When holes in AgScSeS (R3m) is calculated with HSE06 with spin–orbit coupling, the Seebeck coefficient (1e+18 cm⁻³ doping, 900 K) is 591 μV/K, the Seebeck coefficient (1e+19 cm⁻³ doping, 900 K) is 396 μV/K, the Seebeck coefficient (1e+20 cm⁻³ doping, 900 K) is 221 μV/K and the Seebeck coefficient (1e+21 cm⁻³ doping, 900 K) is 112 μV/K.
When electrons in Zn2Ni3O8 (C2/m) is calculated with r2SCAN+U with spin–orbit coupling (remark: The undoped crystal's own electrons and holes change the coefficient by 10 μV/K or more up to 10¹⁹ per cm³ at 900 K, and the second set's often at heavier doping and lower temperature too. Those values hang on the gap, and on giving electrons and holes the same relaxation time. HSE06 gives these bands a gap of 2.32 eV), the Seebeck coefficient (1e+18 cm⁻³ doping, 900 K) is -354 μV/K, the Seebeck coefficient (1e+19 cm⁻³ doping, 900 K) is -605 μV/K, the Seebeck coefficient (1e+20 cm⁻³ doping, 900 K) is -436 μV/K and the Seebeck coefficient (1e+21 cm⁻³ doping, 900 K) is -242 μV/K.
When p-type transport in K2Pb2O3 (#199) is calculated with HSE06 with spin–orbit coupling, the Seebeck coefficient (1e+18 cm⁻³ doping, 900 K) is 490 μV/K, the Seebeck coefficient (1e+19 cm⁻³ doping, 900 K) is 295 μV/K and the Seebeck coefficient (1e+20 cm⁻³ doping, 900 K) is 128 μV/K.
We ran HSE06 with spin–orbit coupling on p-type transport in LiOH·H2O (#12) and found that its Seebeck coefficient (1e+18 cm⁻³ doping, 900 K) is 881 μV/K, its Seebeck coefficient (1e+19 cm⁻³ doping, 900 K) is 683 μV/K, its Seebeck coefficient (1e+20 cm⁻³ doping, 900 K) is 485 μV/K and its Seebeck coefficient (1e+21 cm⁻³ doping, 900 K) is 287 μV/K.